DFT results

| formula | symmetry | method | result |
|---|---|---|---|
| La7C2Bi3 | Cmmm, orthorhombic | r2SCAN+rVV10 | unscreened intraband plasma energy 2.91 eV; minimum Drude plasma frequency over polarization directions 1.29 eV; lowest plasmon frequency 7.98 eV; solar-weighted absorptance of an optically thick sample 55 %; visible light transmission (VLT) through a 10 nm film 33 %; energy width ΔE of the hyperbolic window 0.00 eV |
| Mg8PtAg2 | C2/m, monoclinic | r²SCAN | unscreened intraband plasma energy 6.10 eV; minimum Drude plasma frequency over polarization directions 5.35 eV; lowest plasmon frequency 10.28 eV; −ε1/ε2 at 633 nm 0.78; solar-weighted absorptance of an optically thick sample 21 %; visible light transmission (VLT) through a 10 nm film 23 % |
| La4In3Ga | P4/mmm | r²SCAN | unscreened intraband plasma energy 3.07 eV; minimum Drude plasma frequency over polarization directions 2.74 eV; lowest plasmon frequency 11.75 eV; −ε1/ε2 at 633 nm 0.12; solar-weighted absorptance of an optically thick sample 38 %; visible light transmission (VLT) through a 10 nm film 20 % |
| La8CuAu2 | C2/m, monoclinic | r²SCAN | unscreened intraband plasma energy 2.48 eV; minimum Drude plasma frequency over polarization directions 2.24 eV; lowest plasmon frequency 10.87 eV; −ε1/ε2 at 633 nm 0.55; solar-weighted absorptance of an optically thick sample 33 %; visible light transmission (VLT) through a 10 nm film 22 % |
| Nb2Ru2Zn | Cmcm | r²SCAN | unscreened intraband plasma energy 3.48 eV; minimum Drude plasma frequency over polarization directions 2.59 eV; lowest plasmon frequency 15.65 eV; solar-weighted absorptance of an optically thick sample 41 %; visible light transmission (VLT) through a 10 nm film 12 %; energy width ΔE of the hyperbolic window 0.00 eV |
| Mg3ZnBi | P2_1/m, monoclinic | r²SCAN | unscreened intraband plasma energy 4.15 eV; minimum Drude plasma frequency over polarization directions 3.46 eV; lowest plasmon frequency 12.48 eV; −ε1/ε2 at 633 nm 0.09; solar-weighted absorptance of an optically thick sample 38 %; visible light transmission (VLT) through a 10 nm film 15 % |
| MgGa5Al | P4/mmm, tetragonal | r²SCAN | unscreened intraband plasma energy 8.64 eV; minimum Drude plasma frequency over polarization directions 8.46 eV; lowest plasmon frequency 13.87 eV; −ε1/ε2 at 633 nm 1.1; solar-weighted absorptance of an optically thick sample 17 %; visible light transmission (VLT) through a 10 nm film 8 % |
| SrNiSn2 | Pnma, orthorhombic | r²SCAN | unscreened intraband plasma energy 3.54 eV; minimum Drude plasma frequency over polarization directions 2.72 eV; lowest plasmon frequency 12.34 eV; solar-weighted absorptance of an optically thick sample 44 %; visible light transmission (VLT) through a 10 nm film 31 %; energy width ΔE of the hyperbolic window 0.00 eV |